DFT results

trigonal Sc3Ni2Ir (P-3m1) by r2SCAN => density of states at the Fermi energy 0.57 per eV per atom